Simulation summary

PET-OMat, harmonic (on a structure that the potential relaxed and DFT didn't) gives CsFeZrF7 [Cmcm] (element: Fe) an upper edge divided by lower edge of the lowest-frequency gap in the phonon spectrum computed with a machine-learning force field (1 without a gap) of 1.04, a ZPE (MLIP) of 43.0 meV per atom, a vibrational entropy at 298 K from a machine-learning potential of 300 J/(mol K), a MLIP harmonic CV(298 K) of 219 J/(mol K), an average vibrational frequency of Fe from a machine-learning potential of 176 cm^-1 and an rms displacement of Fe along one axis at 298 K from a machine-learned potential of 0.101 Å. PET-OMAD-S (machine-learned potential) gives ordered Cd0.5Zn0.5S [P3m1] an entropy at 298.15 K of 66.54 J/(mol K). a learned potential, quasi-harmonic to first order, at constant pressure, on a structure that the potential relaxed and DFT didn't predicts that Ca5Pd6Ge6 [Im-3m] has a heat capacity at constant pressure at 300 K by a learned potential of 411 J/(mol K). PET-MAD corrected by r²SCAN+rVV10, by thermodynamic integration gives Mg2ScCl7 [C2/m] a Tm of 859 K, a heat of fusion by a potential corrected by DFT of 107 kJ/mol and a solid-to-liquid volume change predicted by a DFT-corrected ML potential of 16.3 %. a learned potential, quasi-harmonic to first order, at constant pressure, on a structure that the potential relaxed and DFT didn't predicts that Yb2InSn2 [P4bm] has a heat capacity at constant pressure at 300 K by a learned potential of 125.5 J/(mol K). GGA-PBEsol gives Mg8Pb3Si [Pm-3m] a linear CTE α_avg (300 K) of 17.54 ×10⁻⁶ K⁻¹, a Gruneisen gamma at 300 K of 1.477, an isobaric heat capacity at 300 K of 288.5 J/(mol K) and an entropy at 298.15 K of 421.7 J/(mol K). PBEsol, harmonic, at constant volume gives PrAlO3 [R-3c] an isochoric heat capacity at T = 298 K from harmonic lattice dynamics (DFT-PBEsol) of 93.0 J/(mol K). Measurements on TiO2 (I41/amd) find a linear thermal expansion coefficient of 10.2 10⁻⁶/K (anatase, polycrystal), a heat capacity of 56.7 J/(mol K) (anatase, 298 K) and a standard entropy of 49.92 J/(mol K) (anatase, 298 K). Measurements on TiO2 (rutile, P42/mnm) find a Grüneisen parameter of 1.721 (298 K, thermal, from Hill average bulk modulus, ultrasonic pulse). GGA-PBEsol predicts that anatase TiO2 has a linear CTE α_avg (300 K) of 4.737 ×10⁻⁶ K⁻¹, a Gruneisen gamma at 300 K of 0.935, an isobaric heat capacity at 300 K of 56.19 J/(mol K) and an entropy at 298.15 K of 51.69 J/(mol K). r²SCAN, quasi-harmonic to first order, at constant pressure, with the electrons' part, if any gives Eu3ErGa2 [Pmc2_1] a heat capacity at constant pressure at 300 K (r2SCAN) of 153.6 J/(mol K). PBEsol, harmonic gives KBaAlF6 [F-43m] a ratio of upper to lower edge frequency of the lowest phonon band gap (PBEsol, 1 if no gap) of 1.39, a harmonic ZPVE at the GGA-PBEsol level of 48.9 meV per atom and a vibrational entropy at 298 K (PBEsol) of 251.1 J/(mol K). GGA-PBEsol gives Ti3NbC4 [Pm-3m] a linear CTE α_avg (300 K) of 5.612 ×10⁻⁶ K⁻¹, a Gruneisen gamma at 300 K of 1.661, an isobaric heat capacity at 300 K of 141.92 J/(mol K) and an entropy at 298.15 K of 108.16 J/(mol K). GGA-PBEsol predicts that CaHg [R-3m] has a linear CTE α_avg (300 K) of 21.64 ×10⁻⁶ K⁻¹, a Gruneisen gamma at 300 K of 1.728, an isobaric heat capacity at 300 K of 51.12 J/(mol K) and an entropy at 298.15 K of 96.42 J/(mol K).